- CeCuPb (space group P63/mmc), (10-10) surface, top layer half a plane of Ce, then CuPb: DFT-r2SCAN work function 2.14 eV
- C40 TaSi2 (space group P6222), P in dilute solid solution: DFT-r2SCAN (remark: it replaces Si; with a chemical potential of -0.22 eV for the replaced atom) heat of solution from its element -0.19 eV